According to PET-OMat-S (machine-learned potential), Y replacing Hf in hafnium germanate (HfGeO4) (P4/nbm) (substituted fraction x = 1/8) has an energy of substitution of 1.45 eV.